Simulation summary

## O7 Se1 Te2 (Pmn21)
DFT (r2SCAN) results
unit cell volume (Z = 2): 313.4 Å³
volume per atom: 15.67 Å³

## Cl6 Cs1 Tc1 (R-3m)
DFT (PBEsol) results
unit cell volume (hexagonal axes, 24 atoms): 681.3 Å³